Calculated properties

Crystal, Functional, TO phonon at Γ [cm⁻¹], LO phonon at Γ [cm⁻¹], experimental value
silicon, "PET-OMat, harmonic, on a structure that the potential relaxed and DFT didn't", 506, 506, "zone-centre TO phonon 519 cm⁻¹ (diamond, single crystal, 298 K, Raman scattering), zone-centre LO phonon 15.53 THz (degenerate LO and TO at zone centre)"